Simulation summary

At the r2SCAN level, ordered Mg₀.₅Cd₀.₅Se [R3m] shows an atomic volume of 27.5 Å3/atom. According to PBE, ordered Si₀.₅Ge₀.₅ [P3m1] has an atomic volume of 22.1 Å3/atom.